Crystal, Symmetry, Functional, Unit-cell volume (3 atoms) [Å³], Volume per atom [Å³]
hexagonal AuNiHf, #187, DFT-r2SCAN, 49.38, 16.46